We ran GGA-PBE on Sr2TaSnO6 (space group #225) and found that its unit cell volume is 587.9 Å³ and its number of atoms in the cell is 40.
When Zr2NbAuN (space group #123) is calculated with AM05, the unit cell volume is 82.24 Å³ and the number of atoms in the cell is 5.
When InGaN2 (space group P3m1) is calculated with DFT-LDA, the unit cell volume is 52.25 Å³ and the number of formula units Z is 1.
We ran r2SCAN meta-GGA on Li8Y (space group #139) and found that its unit cell volume is 408.6 Å³ and its number of formula units Z is 2.